Q: What does rMS-RPBEl give for InAl3N2As2 (P3m1, No. 156)?
A: The unit-cell volume (8 atoms) is 142.7 Å³.